formula  space group  system  theory  remark  result
Ba3LaScS6  R-3c, rhombohedral  mobile electrons  HSE06 + SOC  -  maximum PF/τ at 300 K 21 ×10¹⁰ W/(m K² s); maximum PF/τ at 600 K 29 ×10¹⁰ W/(m K² s); maximum PF/τ at 900 K 30 ×10¹⁰ W/(m K² s)
Ba2P7Cl  P21/m  electrons  r2SCAN + SOC  -  maximum PF/τ at 300 K 6.7 ×10¹⁰ W/(m K² s); maximum PF/τ at 600 K 18 ×10¹⁰ W/(m K² s); maximum PF/τ at 900 K 27 ×10¹⁰ W/(m K² s)
K2TiS3  C2/c, monoclinic  p-type conduction  r2SCAN + SOC  -  maximum PF/τ at 300 K 14 ×10¹⁰ W/(m K² s); maximum PF/τ at 600 K 31 ×10¹⁰ W/(m K² s); maximum PF/τ at 900 K 45 ×10¹⁰ W/(m K² s)
Cs2TiF6  Fm-3m, cubic  p-type conduction  HSE06 + SOC  The holes are so heavy that they may hop rather than move in bands, which the calculation assumes  maximum PF/τ at 300 K 2.8 ×10¹⁰ W/(m K² s); maximum PF/τ at 600 K 2.9 ×10¹⁰ W/(m K² s); maximum PF/τ at 900 K 3.3 ×10¹⁰ W/(m K² s)
Ge3(PO4)F3  P1, triclinic  p-type conduction  HSE06 + SOC  -  maximum PF/τ at 300 K 10 ×10¹⁰ W/(m K² s); maximum PF/τ at 600 K 21 ×10¹⁰ W/(m K² s); maximum PF/τ at 900 K 25 ×10¹⁰ W/(m K² s)
Li3Ag2Ge3  Pn-3m, cubic  mobile electrons  r2SCAN + SOC  The undoped crystal's own electrons and holes change the coefficient by 10 μV/K or more up to 10²¹ per cm³ at 300 K, up to 10²¹ at 600 K and up to 10²¹ at 900 K, and the second set's often at heavier doping and lower temperature too. Those values hang on the overlap, and on giving electrons and holes the same relaxation time. r2SCAN can close a real gap. HSE06 gives these bands no gap  maximum PF/τ at 300 K 19 ×10¹⁰ W/(m K² s); maximum PF/τ at 600 K 38 ×10¹⁰ W/(m K² s); maximum PF/τ at 900 K 45 ×10¹⁰ W/(m K² s)
hexagonal CdTe  -  mobile electrons  HSE06 + SOC  -  maximum PF/τ at 300 K 1.2 ×10¹⁰ W/(m K² s); maximum PF/τ at 600 K 3.4 ×10¹⁰ W/(m K² s); maximum PF/τ at 900 K 6.1 ×10¹⁰ W/(m K² s)
RuSi2  Cmce  electrons  r2SCAN + SOC  The undoped crystal's own electrons and holes change the coefficient by 10 μV/K or more up to 10¹⁸ per cm³ at 600 K and up to 10¹⁹ at 900 K, and the second set's often at heavier doping and lower temperature too. Those values, of which some even have their sign reversed, hang on the gap, and on giving electrons and holes the same relaxation time. HSE06 gives these bands a gap of 1.13 eV  maximum PF/τ at 300 K 21 ×10¹⁰ W/(m K² s); maximum PF/τ at 600 K 39 ×10¹⁰ W/(m K² s); maximum PF/τ at 900 K 48 ×10¹⁰ W/(m K² s)
Zn2GeSiAs4  I-42m  electrons  r2SCAN + SOC  The undoped crystal's own electrons and holes change the coefficient by 10 μV/K or more up to 10¹⁹ per cm³ at 300 K, up to 10¹⁹ at 600 K and up to 10²⁰ at 900 K, and the second set's often at heavier doping and lower temperature too. Those values hang on the overlap, and on giving electrons and holes the same relaxation time. r2SCAN can close a real gap. HSE06 gives these bands a gap of 0.35 eV  maximum S²σ/τ at 300 K for abs(S) ≥ 100 μV/K 3.3 ×10¹⁰ W/(m K² s); maximum S²σ/τ at 600 K for abs(S) ≥ 100 μV/K 10 ×10¹⁰ W/(m K² s); maximum S²σ/τ at 900 K for abs(S) ≥ 100 μV/K 23 ×10¹⁰ W/(m K² s)
Cu3VTe2Se2  Cmm2, orthorhombic  p-type conduction  r2SCAN + SOC  The undoped crystal's own electrons and holes change the coefficient by 10 μV/K or more up to 10¹⁸ per cm³ at 600 K and up to 10¹⁹ at 900 K, and the second set's often at heavier doping and lower temperature too. Those values hang on the gap, and on giving electrons and holes the same relaxation time. r2SCAN usually makes a gap too narrow  maximum S²σ/τ at 300 K for abs(S) ≥ 100 μV/K 2.7 ×10¹⁰ W/(m K² s); maximum S²σ/τ at 600 K for abs(S) ≥ 100 μV/K 24 ×10¹⁰ W/(m K² s)
ordered ZnTe0.5Se0.5  I-42d, tetragonal  mobile electrons  r2SCAN + SOC  -  maximum S²σ/τ at 900 K for abs(S) ≥ 100 μV/K 7.0 ×10¹⁰ W/(m K² s)
AgIn2SbTe2  I-4m2, tetragonal  mobile electrons  HSE06 + SOC  -  maximum S²σ/τ at 600 K for abs(S) ≥ 100 μV/K 2.1 ×10¹⁰ W/(m K² s)
Sr2MgBiSb  Cmc21, orthorhombic  p-type conduction  HSE06 + SOC  -  maximum PF/τ at 300 K 6.1 ×10¹⁰ W/(m K² s); maximum PF/τ at 600 K 15 ×10¹⁰ W/(m K² s); maximum PF/τ at 900 K 22 ×10¹⁰ W/(m K² s)
NaMgAs  P4/nmm, tetragonal  mobile electrons  HSE06 + SOC  -  maximum PF/τ at 300 K 3.2 ×10¹⁰ W/(m K² s); maximum PF/τ at 600 K 14 ×10¹⁰ W/(m K² s); maximum PF/τ at 900 K 32 ×10¹⁰ W/(m K² s)
Na2TeO3  P21/c, monoclinic  mobile electrons  r2SCAN + SOC  -  maximum PF/τ at 300 K 8.8 ×10¹⁰ W/(m K² s); maximum PF/τ at 600 K 21 ×10¹⁰ W/(m K² s); maximum PF/τ at 900 K 33 ×10¹⁰ W/(m K² s)
HgCdTe2  Pmn21  electrons  r2SCAN + SOC  The undoped crystal's own electrons and holes change the coefficient by 10 μV/K or more up to 10¹⁸ per cm³ at 600 K and up to 10¹⁸ at 900 K, and the second set's often at heavier doping and lower temperature too. Those values hang on the gap, and on giving electrons and holes the same relaxation time. r2SCAN usually makes a gap too narrow. HSE06 gives these bands a gap of 0.45 eV  maximum PF/τ at 300 K 0.52 ×10¹⁰ W/(m K² s); maximum PF/τ at 600 K 1.8 ×10¹⁰ W/(m K² s); maximum PF/τ at 900 K 3.6 ×10¹⁰ W/(m K² s)